Compound & Symmetry & Case & Theory & Result & experiment \\
\hline
VRh2Pt8 & C2/m & - & r2SCAN meta-GGA & E$_{hull}$ 21 meV atom⁻¹; cohesive energy (E$_{coh}$) 5.77 eV per atom; density of states at the Fermi energy 1.12 per eV per atom; band-structure Sommerfeld coefficient γ$_{band}$ 28.9 mJ/(mol K²); density 18.52 g/cm^3; formation enthalpy with spin-orbit coupling -0.221 eV per atom & - \\
ErTiSi & #129 & +2.4% biaxial strain in the (110) plane & PBEsol+DMFT & electronic specific heat coefficient C$_{el}$/T 7.359 mJ/(mol K²) & - \\
USn$_{3}$ & #221 & - & r2SCAN meta-GGA & E$_{hull}$ 0.0 meV atom⁻¹; cohesive energy (E$_{coh}$) 4.06 eV per atom; density of states at the Fermi energy 0.75 per eV per atom; band-structure Sommerfeld coefficient γ$_{band}$ 7.04 mJ/(mol K²); density 9.67 g/cm^3; formation enthalpy with spin-orbit coupling -0.247 eV per atom & Sommerfeld coefficient = 171.2 mJ/(mol K²) (low-temperature calorimetry), density = 9.95 g/cm³ (L12), formation enthalpy = -96.6 kJ/mol, or -0.25 eV/atom (298 K) \\
Y2MgGeO6 & R-3 & - & r2SCAN meta-GGA & vib. entropy (50 K) 17 J/(mol K); vib. entropy (100 K) 52 J/(mol K); vib. entropy (200 K) 128 J/(mol K); vib. entropy (298 K) 195 J/(mol K); vib. entropy (600 K) 344 J/(mol K); vib. entropy (1000 K) 465 J/(mol K) & - \\